Calculated properties

| formula | symmetry | functional | result |
|---|---|---|---|
| CeEr3S6 | P21/m | r2SCAN | site-projected moment m(Ce), neglecting Er-4f moments 0.99 μ_B |
| LaPdAl4 | Pmma | r2SCAN | real part of the dielectric function at 633 nm 2.4; optical dielectric constant (imaginary part, 633 nm) 29 |